DFT results

LuPdGa$_2$ in #63 / r²SCAN / width of the hyperbolic energy window 0.00 eV / CIELAB chroma C*$_{ab}$ 5 / CIELAB lightness 79 / CIELAB red–green component -2 / CIE b* 5 / plasma energy (minimum over polarisation directions) 4.56 eV